DFT results

Q: What does PBEsol+SOC give for Pd3V in Pm-3m (remark: other calculations of this phase find no net moment)?
A: The net moment is 1.21 μB per formula unit.

Q: What does r2SCAN give for NiSiZn in F-43m?
A: The net moment is 0.00 μB per formula unit.

Q: What does r2SCAN give for Cd3IrO6 in Ia-3?
A: The net moment is 0.00 μB per formula unit.

Q: What does PBE give for Ge4MnTa in C2/m (remark: another spin order may be lower)?
A: The net moment is 1.17 μB per formula unit.

Task: estimate the optB86b-vdW+SOC result for Sr4BiMoH4 in Cmmm (remark: another spin order may be lower).
Answer: net moment 4.79 μB per formula unit

Q: What does r2SCAN+rVV10 give for LaNbS4 in Fmm2?
A: The net moment is 0.00 μB per formula unit.

Task: estimate the HSEsol result for Ag16Cd7O32Si8Tc in P1 (remark: the magnetic order is undecided).
Answer: net moment 3.00 μB per formula unit

Q: What does r2SCAN give for Li2NaNbO4 in P2_1/m?
A: The net moment is 0.00 μB per formula unit.